DFT results

## (101) ZrIn3 surface (I4/mmm), terminated by half a layer of In over In and Zr
r2SCAN meta-GGA results
tensile surface stress averaged over directions: 1.6 N/m

## NbGa (Cmcm), -1.5% biaxial strain in the (010) plane
HSEsol results
calculated band gap: 0.00 eV

## C16H16N2O2Pd (P2_1/c)
r2SCAN+rVV10 results
quadrupole coupling size (O): 6.86 MHz
highest NQR line (O): 2.00 MHz

## MgNi14Ir (Amm2)
r2SCAN meta-GGA results
states at the Fermi level per eV per atom of its element (Ni 3d): 1.11
states at the Fermi level per eV per atom of its element (Ir 5d): 0.81

## SrRhSn2 (Cmcm)
r2SCAN meta-GGA results
states at the Fermi level per eV per atom of its element (Sr 4d): 0.32
states at the Fermi level per eV per atom of its element (Rh 4d): 0.49
states at the Fermi level per eV per atom of its element (Sn 5s): 0.065
states at the Fermi level per eV per atom of its element (Sn 5p): 0.34

## Ba2Lu(BO3)2Cl (P2_1/m)
r2SCAN meta-GGA results
energy above hull: 0.0 meV/atom
cohesive energy: 6.44 eV/atom
density: 5.33 g/cm³

## anhydrous phase B (Mg14Si5O24), +1% biaxial strain in the (001) plane
HSE06 hybrid DFT results
calculated band gap: 6.61 eV

## film of YNiBi(100) (F-43m) on BaSnO3(100) (Pm-3m)
r2SCAN+rVV10 results
work of separation: 2.01 J/m²
shortest distance across: 1.89 Å
interface dipole: 0.422 eV